r2SCAN+rVV10 predicts that ZrP2S7 (Fddd, orthorhombic) has a cell volume (160 atoms) of 3830 Å³. SevenNet-0 (machine-learned potential) predicts that YCo2Zn (Pmma, orthorhombic) has a cell volume (8 atoms) of 128.1 Å³ and a volume per atom of 16.01 Å³. PBE predicts that BaIr4P12 (Im-3, cubic) has a cell volume of 546.0 Å³ and a number of formula units Z of 2. r²SCAN predicts that Ta2NiRuB4 (Cm, monoclinic) has a cell volume of 163.0 Å³ and a number of formula units Z of 2. CHGNet 0.3.0 (machine-learned potential) predicts that CdS (P63mc, hexagonal) has a cell volume of 419.1 Å³, a number of atoms in the cell of 16 and a volume per atom of 26.19 Å³. r²SCAN predicts that Mg2Cd2S3Se (P4/mmm, tetragonal) has a cell volume (8 atoms) of 158.4 Å³. rev-vdW-DF2 predicts that β-ZrNCl has a cell volume (hexagonal axes, 18 atoms) of 311.9 Å³ and a volume per atom of 17.33 Å³. r²SCAN predicts that Rb4NaTlO4 (P21212, orthorhombic) has a cell volume of 431.6 Å³, a number of atoms in the cell of 20 and a volume per atom of 21.58 Å³. rVV10 predicts that Pb2ZnO2Br2 (C2/m) has a cell volume (Z = 2) of 311.1 Å³. PBEsol predicts that stannite Cu2CdGeSe4 (I-42m, tetragonal) has a cell volume of 362.1 Å³ and a number of formula units Z of 2. r2SCAN+rVV10 gives Na3SbS4 (I-42m, tetragonal) a cell volume (16 atoms) of 449.9 Å³. r²SCAN gives Ag2Au2SeS (Pm, monoclinic) a cell volume of 143.9 Å³ and a number of atoms in the cell of 6.